First-principles data

formula  space group  method  DOS at E_F [per eV per atom]
NbNi₂Te₃ (niobium nickel telluride)  P2₁/m, no. 11  r2SCAN+rVV10  0.42
intermetallic V₂NiRh  I4/mmm, no. 139  DFT (r2SCAN)  0.91
intermetallic BaMg₂AuIn  I4mm, no. 107  DFT (r2SCAN)  0.72
intermetallic Sr₂Au₈Bi  C2/m, no. 12  DFT (r2SCAN)  0.31
Sr5Ga6  Cmmm  DFT (r2SCAN)  0.67
intermetallic Ca₂Zn₂Bi₃  C2/m, no. 12  r2SCAN+rVV10  0.019
RhNb₃Te₆ (rhodium niobium telluride)  P6₃22, no. 182  DFT (r2SCAN)  0.68
La8IrPt3Te4  R-3m  r2SCAN+rVV10  0.58
Y₅Ni₂Ge (yttrium nickel germanide)  I4/mcm, no. 140  DFT (r2SCAN)  0.88
Ti₂Pd₂Cu₂InAl  P4̄m2, no. 115  DFT (r2SCAN)  0.49
Ga₂Nb₃S₆ (gallium niobium sulfide)  R32, no. 155  r2SCAN+rVV10  0.26
LaPdGa3  I4mm  DFT (r2SCAN)  0.41
Y4RhAl12  Im-3m  DFT (r2SCAN)  0.27
intermetallic Mg₃Ir₂In₂  R3̄m, no. 166  DFT (r2SCAN)  0.42
intermetallic CaY₂Ag₂  P4/mbm, no. 127  DFT (r2SCAN)  1.07
La2Cu3Ga5  Ibam  DFT (r2SCAN)  0.40
intermetallic La₂In  Pnma, no. 62  DFT (r2SCAN)  0.98
intermetallic MgZn₂Ga  P4/mmm, no. 123  DFT (r2SCAN)  0.29
intermetallic MnNiAl₂  P4/mmm, no. 123  DFT (r2SCAN)  0.48